{"compound": "orthorhombic La2N3Ti", "space_group": "Cmcm", "method": "DFT-r2SCAN", "volume [Å³ per atom]": 15.3}
{"compound": "amorphous In0.72Ga0.12Sn0.09Zn0.07O1.51", "method": "r2SCAN+rVV10", "remark": "a learned potential made the glass; this method failed its lab check; its conductivities tend to be low", "κAF at 300 K [W/mK]": 0.770, "thermal diffusivity D at T = 300 K [mm²/s]": 0.311}
{"compound": "CaCeInCl6", "space_group": "P-31c", "method": "r2SCAN+U shifted to the HSE06 gap", "long-wavelength limit of the optical refractive index n∞": 1.66, "electronic dielectric constant": 2.77, "refractive index n (λ = 589 nm)": 1.69, "long-wavelength Δn": 0.017, "birefringence at a wavelength of 589 nm": 0.017, "constringence": 41}
{"compound": "monoclinic Au3Cu6Zn", "space_group": "P21/m", "method": "DFT-r2SCAN", "ρλ figure of merit along the worst transport axis [×10⁻¹⁶ Ω m²]": 11.2}
{"compound": "WSTe", "space_group": "Pm", "method": "sX-LDA", "calculated Eg [eV]": 0.95}
{"compound": "monoclinic C3Hf2Mo2", "space_group": "C2/m", "method": "PBEsol+DMFT at 600 K with a fixed double counting", "proportion of states on the magnetic ions at the poorer edge of the DMFT band gap, defined as 0 if the gap is absent or set by a broad band [%]": 0.00}
{"compound": "rhombohedral B2InO6Sr", "space_group": "R-3", "method": "MACE-MPA-0 (machine-learned potential)", "G_VRH [GPa]": 28.52, "Young's modulus E in the Hill approximation [GPa]": 77.24, "elastic constant C11 [GPa]": 159.6, "elastic constant C12 [GPa]": 77.98, "elastic constant C13 [GPa]": 63.73, "elastic constant C33 [GPa]": 97.57}
{"compound": "NbB/In2AsP(001)", "method": "DFT-r2SCAN", "interfacial energy per unit area (γ_int) [J/m²]": 1.26}
{"compound": "tetragonal Ge6LaRh4", "space_group": "I-42m", "method": "DFT-r2SCAN", "absorption cross section per particle volume (C_abs/V) for a small sphere immersed in water, 400 to 700 nm [μm²/μm³]": 9.9, "absorption cross section per particle volume (C_abs/V) for a small sphere immersed in water, 700 to 1350 nm [μm²/μm³]": 3.9}
{"compound": "AgCuBr3", "space_group": "C2/c", "method": "r2SCAN+U+rVV10", "formation enthalpy [eV per atom]": -0.40}
{"compound": "tetragonal BCoMg", "space_group": "P4/nmm", "method": "DFT-r2SCAN", "plasma energy [eV]": 3.99, "vF,rms [×10⁵ m/s]": 5.79, "ρ·λ [×10⁻¹⁶ Ω m²]": 19.4, "minimum plasma frequency [eV]": 3.00, "maximum plasma frequency [eV]": 4.41, "ρλ along the most favorable axis [×10⁻¹⁶ Ω m²]": 17.0}
{"compound": "orthorhombic GaSrZn", "space_group": "Imm2", "system": "(100)-oriented surface, 9.2 Å slab", "method": "DFT-PBEsol", "surface energy [J/m²]": 0.92}
{"compound": "rhombohedral Li7O6Ta", "space_group": "R3", "method": "DFT-r2SCAN", "stiffness coefficient c15 [GPa]": 11.4}
{"compound": "hexagonal AlAuTi", "space_group": "P63/mmc", "method": "DFT-r2SCAN", "ρλ figure of merit along the worst transport axis [×10⁻¹⁶ Ω m²]": 30.7}
{"compound": "wurtzite TeZn", "space_group": "P63mc", "system": "Zn on the Te site", "method": "r2SCAN+rVV10 with HSE06 band edges", "zero-phonon line for hole capture in charge state -1 [eV]": 1.26, "reorganization energy for hole capture by the q = -1 defect [eV]": 0.28, "mean phonon energy of the q → q + 1 hole-capture transition with q = -1 [meV]": 18, "classical nonradiative hole-trapping barrier (defect charge -1 before capture) [eV]": 0.84, "luminescence band maximum for radiative capture of a hole by the defect with charge -1 [eV]": 0.97, "spectral width of the emission at T = 300 K (h⁺ capture, initial q = -1) [eV]": 0.29}
{"compound": "monoclinic GdO8RbW2", "space_group": "C2/c", "method": "DFT-r2SCAN", "u_rms(Rb) along a at 298 K [Å]": 0.106, "√⟨u_b²⟩ of Rb at 298 K [Å]": 0.104, "Rb c-axis RMS displacement at 298 K [Å]": 0.105, "u_rms(Gd) along a at 298 K [Å]": 0.079, "√⟨u_b²⟩ of Gd at 298 K [Å]": 0.064, "Gd c-axis RMS displacement at 298 K [Å]": 0.069}